Calculated properties

* monoclinic Er<sub>2</sub>OS<sub>2</sub> (space group P2<sub>1</sub>/c): AMSET (on r2SCAN's bands) electron mobility in the cell 4.2 cm² V⁻¹ s⁻¹, μ<sub>p</sub> in the cell 13.8 cm² V⁻¹ s⁻¹
* orthorhombic Se<sub>2</sub>Te (space group Ama2), light: 520, lifetime: 1, gap: HSE06, bands: semilocal: AMSET (on r2SCAN's bands) electron mobility in the cell 29.6 cm² V⁻¹ s⁻¹, μ<sub>p</sub> in the cell 13.8 cm² V⁻¹ s⁻¹